Computed values

Q: What does BEEF-vdW give for NdB₄ [P4/mbm]?
A: The cell volume V (Z = 4) is 215.8 Å³ and the volume per atom is 10.79 Å³.

Q: What does r²SCAN give for Pt₄MgSc₂Y [R3̄m]?
A: The cell volume V (hexagonal axes) is 438.5 Å³ and the number of atoms in the cell is 24.

Q: What does r²SCAN give for Fe₂MgGe₂ [I4/mmm]?
A: The cell volume V is 154.3 Å³ and the number of formula units Z is 2.

Task: estimate the GGA-PBEsol result for NiSc₂La [P4/mmm].
Answer: cell volume V (4 atoms) 87.00 Å³

Q: What does r²SCAN give for Pd₂La₃Si₂N₃ [I4/mmm]?
A: The cell volume V is 343.3 Å³ and the number of formula units Z is 2.

Q: What does PET-MAD-S 1.6 (machine-learned potential) give for Cu₃Ti₂Ta₂ [P3m1]?
A: The cell volume V (7 atoms) is 102.8 Å³ and the volume per atom is 14.69 Å³.

Q: What does LAK give for K2AgIn3Se6 [C2/c]?
A: The cell volume V is 3035 Å³ and the number of formula units Z is 8.

Q: What does r²SCAN give for Ba3Yb2Co2N4 [Pccn]?
A: The cell volume V (Z = 4) is 920.0 Å³ and the volume per atom is 20.91 Å³.

Q: What does Tersoff (force field) give for Ge3Si2 [R3m]?
A: The cell volume V (hexagonal axes) is 646.1 Å³ and the number of formula units Z is 6.

Task: estimate the GGA-PBEsol result for AlGa₂In₃P₆ [P3m1].
Answer: cell volume V (Z = 1) 273.0 Å³

Q: What does r2SCAN+rVV10 give for Li3ScO3 [R-3]?
A: The cell volume V (hexagonal axes) is 398.6 Å³ and the number of formula units Z is 6.

Q: What does DFT-LDA give for BiPTe₂I₂ [Pm]?
A: The cell volume V (6 atoms) is 197.9 Å³.

Q: What does rev-vdW-DF2 give for ZrNb₂S₄Te₂ [P3̄m1]?
A: The cell volume V (Z = 1) is 202.0 Å³.

Q: What does GGA-PBEsol give for In₃NiCo₂ [C2/m]?
A: The cell volume V is 182.3 Å³ and the number of formula units Z is 2.

Q: What does GGA-PBEsol give for ZrMoN2 [P4/mmm]?
A: The cell volume V is 43.31 Å³, the number of atoms in the cell is 4 and the volume per atom is 10.83 Å³.

Task: estimate the mBEEF result for AgSrSi₃ [I4mm].
Answer: cell volume V 195.2 Å³ and number of atoms in the cell 10

Q: What does B3LYP give for BeCd₄Te₅ [I4̄]?
A: The cell volume V is 675.8 Å³ and the number of atoms in the cell is 20.

Q: What does PET-OMat-S (machine-learned potential) give for Co₂GeSi [Pmn2₁]?
A: The cell volume V is 100.0 Å³ and the number of formula units Z is 2.

Q: What does r²SCAN give for PbLiF₃ [P6₃]?
A: The cell volume V is 127.3 Å³ and the number of atoms in the cell is 10.

Task: estimate the r2SCAN+rVV10 result for Rb2AgSbCl6 [P21/c].
Answer: cell volume V (Z = 2) 572.0 Å³ and volume per atom 28.60 Å³

Task: estimate the r²SCAN result for Pd₂Zr₃LiN [P4/mmm].
Answer: cell volume V (7 atoms) 111.9 Å³ and volume per atom 15.98 Å³

Q: What does HSE12s give for Pt₃VY₂ [R3̄m]?
A: The cell volume V (hexagonal axes) is 338.8 Å³ and the number of formula units Z is 3.

Q: What does r²SCAN give for LiCaSBr [P4/nmm]?
A: The cell volume V (Z = 2) is 177.8 Å³.

Q: What does r²SCAN give for PbThLi₂ [Fm3̄m]?
A: The cell volume V is 343.0 Å³ and the number of atoms in the cell is 16.